Calculated properties

At the PET-OMAD-S (machine-learned potential) level, WPb2 (P6222) shows a volume of the unit cell of 195.6 Å³ and a number of atoms in the cell of 9.